Simulation summary

When Rb$_4$OsO$_4$ [I4/m] is calculated with DFT (r2SCAN), the density-of-states mass of conduction electrons is 15 m₀, the CB effective density of states at room temperature is 1.4e+21 per cm³, the E(next same-spin CB) − E(lowest CB) is 0.56 eV, the hole density-of-states effective mass is 38 m₀, the effective density of states in the valence band at room temperature is 5.8e+21 per cm³ and the splitting between the top valence band and the next same-spin band is 0.00 eV.

We ran DFT (r2SCAN) on Ca2GeO4 [Fddd] (at 300 K) and found that its cubic force at classical thermal amplitudes (% of harmonic) is 16, its Γ$_{4ph}$ as a percentage of Γ$_{total}$ for heat-carrying phonons is 5 and its percent of lattice heat conduction due to interband phonon tunneling is 7.

When Th$_3$RuTe$_2$(10-1) surface [C2/m] is calculated with DFT (r2SCAN), the surface energy σ is 0.77 J/m^2.

When Zn2Sn3O8 [P4332] is calculated with DFT (r2SCAN), the shear modulus of elasticity is 52 GPa and the Young's modulus is 136 GPa.

When SrCd$_2$MnF$_8$ [I-4] is calculated with hybrid DFT (HSE06), the calculated E$_g$ (direct) is 4.35 eV.

When CaLa$_2$CoO$_6$ [P-1] is calculated with r2SCAN+U, the distance between the nearest cobalt and oxygen atoms is 1.88 angstrom, the distance between the nearest calcium and oxygen atoms is 2.23 angstrom and the distance between the nearest lanthanum and oxygen atoms is 2.41 angstrom.

When Sc4SnGeC [Cmcm] is calculated with DFT (r2SCAN), the plasma frequency ω$_p$ is 1.07 eV, the square root of the mean-square Fermi velocity is 3.48 ×10⁵ m/s, the interconnect figure of merit ρλ is 163 ×10⁻¹⁶ Ω m², the minimum plasma energy ħω_p is 0.93 eV, the maximum plasma frequency is 1.29 eV and the product of resistivity and electron mean free path along the most favourable axis is 128 ×10⁻¹⁶ Ω m².

When CaCu$_3$Ga$_2$Ru$_2$O$_{12}$ [C2/m] is calculated with r2SCAN + spin-orbit coupling, the spin-only saturation magnetization μ₀M_s is 0.17 T.

We ran r2SCAN+U on In$_2$AlCrO$_6$ [R3] and found that its single-axis rms displacement u$_{rms}$ (In, 298 K) is 0.061 angstrom, its single-axis rms displacement u$_{rms}$ (Al, 298 K) is 0.060 angstrom, its single-axis rms displacement u$_{rms}$ (Cr, 298 K) is 0.054 angstrom and its single-axis rms displacement u$_{rms}$ (O, 298 K) is 0.067 angstrom.

When Ti(H2PO4)(PO4) [P21/c] is calculated with r2SCAN+rVV10, the calculated monolayer band gap is 3.31 eV and the calculated E$_g$,dir (monolayer) is 3.31 eV.

We ran PET-OMat-S (machine-learned potential) on HgCdSSe [P63mc] and found that its min. optical phonon freq. at Γ (imag. as negative) is 20.57 1/cm.

We ran r2SCAN with hybrid band edges on amorphous Ta0.9Ti0.1O2.45 on GaN (remark: a learned potential made the glass; this method failed a lab check: barrier for electrons) and found that its conduction band offset (barrier for electrons) is 1.091 eV.

When CaFeB [P4/nmm] is calculated with PBEsol+DMFT, the largest paramagnetic-state d-shell local moment at long times is 0.553 μ_B and the maximum equal-time d-shell moment is 1.747 μ_B.

We ran DFT (r2SCAN) on Ta$_2$FeCoPt$_4$ [Cmmm] (using the Ta$_2$FeCoNi$_4$ cell parameters) and found that its magnetic moment per atom is 0.43 Bohr magnetons per atom.

We ran r2SCAN+rVV10 on 1T-MnSe$_2$ (+2.25% biaxial strain parallel to (0001), zero out-of-plane strain) and found that its min. optical phonon freq. at Γ (imag. as negative) is 136.2 1/cm.

We ran r2SCAN+rVV10 on CF4 [C2/c] and found that its E$_{hull}$ is 0.0 meV per atom, its cohesive energy per atom is 4.29 eV per atom and its density ρ is 2.46 g/cm3.

We ran r2SCAN+U on Ag$_2$NiMnO$_4$ [P2/m] (at T = 600 K) and found that its cubic force at classical thermal amplitudes (% of harmonic) is 23, its Γ$_{4ph}$ as a percentage of Γ$_{total}$ for heat-carrying phonons is 22 and its percent of lattice heat conduction due to interband phonon tunneling is 3.

We ran a search for surface states (r2SCAN+rVV10) on ordered Hg$_{0.2}$Zn$_{0.8}$Se [I-4] (remark: may differ on a face or cut of like energy) and found that its calculated in-gap extent of unoccupied surface states below the bulk CBM is 0.00 eV, its calculated energy by which filled surface states extend into the bandgap is 0.00 eV and its calculated combined extension of occupied and unoccupied surface states into the gap is 0.00 eV.

We ran r2SCAN+rVV10 on Si$_{74}$C$_{26}$ glass (mass density 2.487 g cm⁻³) (remark: a learned potential made the glass) and found that its harmonic lattice specific heat C$_V$ at 100 K is 0.237 kJ/(kg K), its harmonic lattice specific heat C$_V$ at 150 K is 0.411 kJ/(kg K), its harmonic lattice specific heat C$_V$ at 200 K is 0.552 kJ/(kg K), its harmonic lattice specific heat C$_V$ at 250 K is 0.659 kJ/(kg K), its harmonic lattice specific heat C$_V$ at room temperature is 0.740 kJ/(kg K) and its harmonic lattice specific heat C$_V$ at 400 K is 0.845 kJ/(kg K).

When Cr$_2$NiRh$_5$ [I4/mmm] is calculated with DFT (r2SCAN), the chromium site moment is 2.74 μ_B and the nickel site moment is -0.88 μ_B.

We ran DFT (PBEsol) on NaZrS$_2$(11-20) surface [R-3m] (9.1 Å thin film) and found that its DOS within ~0.2 eV of E$_F$ is 0.221 states/eV per atom.

When zinc-blende Si$_{0.5}$Ge$_{0.5}$ is calculated with RPA@r2SCAN, the energy relative to the ordered P4322 structure is -0.571 meV per atom.

When Pt$_4$In(001) surface [Imma] (6.9 Å thin film) is calculated with rev-vdW-DF2, the DOS within ~0.2 eV of E$_F$ is 1.047 states/eV per atom.

We ran r2SCAN with HSE06 band edges on Al replacing Hf (Al$_{\mathrm{Hf}}$) in monoclinic HfO$_2$ [P2$_1$/c] and found that its no. of unpaired e⁻ (charge +1) is 0.00, its no. of unpaired e⁻ (charge 0) is 1 and its no. of unpaired e⁻ (charge -1) is 0.00.